{"formula": "Bi2Se2S", "sg": "No. 62", "xc": "r2SCAN+rVV10", "cell volume V (20 atoms) [Å³]": 540.8}
{"formula": "Mg2LaAgF8", "sg": "No. 139", "xc": "PBEsol", "volume of the conventional unit cell [Å³]": 302.7, "number of formula units Z": 2}
{"formula": "WSi2", "sg": "Fm-3m", "xc": "PBEsol", "volume of the conventional unit cell (12 atoms) [Å³]": 198.6, "volume per atom [Å³]": 16.55}
{"formula": "TaMoSiC3", "sg": "No. 8", "xc": "PET-OMAD-S (machine-learned potential)", "conventional cell volume (12 atoms) [Å³]": 147.7, "volume per atom [Å³]": 12.31}
{"formula": "KMg4(PO4)3", "sg": "No. 2", "xc": "r2SCAN", "unit cell volume (40 atoms) [Å³]": 476.8, "volume per atom [Å³]": 11.92}
{"formula": "AgIn", "sg": "P21/m", "xc": "r2SCAN", "cell volume [Å³]": 83.97, "number of atoms in the cell": 4}
{"formula": "Ni10Au2In3Co", "sg": "No. 47", "xc": "PET-OMat-S (machine-learned potential)", "conventional cell volume (Z = 1) [Å³]": 214.9}
{"formula": "Ga3AlN2As2", "sg": "No. 8", "xc": "LDA", "unit cell volume [Å³]": 255.2, "number of formula units Z": 2}